Calculated properties

Cd2Ga3P3Se2 [Imm2] by r2SCAN+rVV10 → net moment 0.00 μB/formula unit
Mn<sub>3</sub>FeCo<sub>4</sub> [Pmm2] by LDA (remark: doubtful; another spin order may be lower) → magnetic moment per formula unit 1.40 μB
K<sub>3</sub>Sr<sub>3</sub>Zn [Imm2] by r²SCAN → total spin moment 0.00 μB per formula unit
Heusler TaCo<sub>2</sub>Al by PBEsol → magnetic moment 1.93 μB/formula unit
Ti<sub>2</sub>MoN<sub>4</sub> [Cmmm] by r²SCAN → net magnetic moment 0.00 μB/formula unit
Ni<sub>3</sub>RhGe<sub>3</sub>Sb [Pm] by r²SCAN → total spin moment per formula unit 0.00 μB
Na2HgFeF7 [Ima2] by PBE+U → net magnetic moment 0.00 μB per formula unit
PbMn2SeTe2 [Imm2] by PBEsol (remark: another spin order may be lower) → magnetic moment 9.94 μB per formula unit